Ti3Ag (space group Pm-3m); DFT (PBEsol); cell volume (Z = 1): 65.78 Å³
GaS2ScSeTeZn (space group P1, #1); r2SCAN meta-GGA; cell volume: 184.1 Å³; number of formula units Z: 1
Cs2Li2S4Ti (space group C222, #21); r2SCANh; cell volume (Z = 2): 496.8 Å³; volume per atom: 27.60 Å³
Ga2MgZn2 (space group I4/mmm, #139); r2SCAN meta-GGA; cell volume: 174.4 Å³; number of atoms in the cell: 10